Computed values

rhombohedral perovskite potassium niobate | HSE06+BSE | binding energy of the first direct exciton: 0.726 eV | energy of the first bright exciton: 4.138 eV | RI at 589 nm (incl. excitons): 2.327; vs measured: KNbO3 (Amm2): refractive index 2.3
NaN₃ (sodium azide) (space group C2/m) | HSE06+BSE | binding energy of the first direct exciton: 3.505 eV
SrPbTeO₆ (space group P312) | HSE06+BSE | binding energy of the first direct exciton: 0.635 eV | RI at 589 nm (incl. excitons): 2.071
MgSnF₆ (magnesium hexafluorostannate) (space group P312) | HSE06+BSE | binding energy of the first direct exciton: 2.632 eV | energy of the first bright exciton: 5.115 eV | RI at 589 nm (incl. excitons): 1.472